Computed values

Q: What does DFT (r2SCAN) give for Co4Fe3Ge (space group P4/mmm)?
A: The unit cell volume (Z = 1) is 92.52 Å³.

Q: What does PET-MAD-S 1.6 (machine-learned potential) give for W2AlCuO8 (space group C2/c)?
A: The volume of the unit cell (Z = 4) is 499.6 Å³.